Formula & Space group & System & Method & Median free path (heat carriers) [nm] & Median speed (heat carriers) [km/s] & Median lifetime (heat carriers) [ps] \\
\hline
Ba$_7$Sn(BO$_3$)$_6$ & No. 148 & absolute temperature 600 K & r²SCAN & 9.6 & 2.1 & 3.3 \\
AuGeP & No. 5 & absolute temperature 300 K & r²SCAN & 190 & 2.1 & 77 \\
CaBi$_2$O$_4$ & No. 12 & absolute temperature 300 K & r²SCAN & 14 & 2.2 & 7.0 \\
CrSeS & No. 186 & absolute temperature 600 K & r²SCAN+rVV10 & 50 & 2.9 & 12 \\
MgZrPt$_2$Bi$_2$ & No. 122 & absolute temperature 600 K & r²SCAN & 35 & 1.8 & 18 \\
Zn$_2$Ge$_2$AsP$_3$ & No. 5 & absolute temperature 600 K & r²SCAN & 160 & 3.1 & 44 \\
ZnMnInS$_4$ & No. 74 & absolute temperature 600 K & r²SCAN & 34 & 2.9 & 11 \\
Ga$_2$Al$_2$GeO$_8$ & No. 12 & absolute temperature 300 K & r²SCAN & 79 & 4.1 & 17 \\